When copper manganese tin telluride (Cu₂MnSnTe₄) (No. 121) is calculated with r²SCAN+rVV10, the density of states effective mass for electrons is 0.20 m_e, the conduction band effective density of states N_c at 300 K is 2.2e+18 cm^-3, the energy offset of the next same-spin conduction band is 0.90 eV, the valence-band hole effective mass is 0.66 m_e, the valence band DOS mass is 1.0 m_e and the VB effective density of states at 300 K is 2.6e+19 cm^-3.
When RbKAl2Br8 (R-3) is calculated with r²SCAN+rVV10 shifted to the HSE06 gap, the RI at 589 nm (polarization ⊥ c) is 1.74 and the refractive index for 589 nm light polarised parallel to the c-axis is 1.73.